First-principles data

compound	space group	functional	real part of the dielectric function at 633 nm	ε2 at 633 nm
Sr4AgZn	P4/mmm	DFT-r2SCAN	-9.2	7.1
Y2ScZrAs4	P2/m	DFT-r2SCAN	10	9.8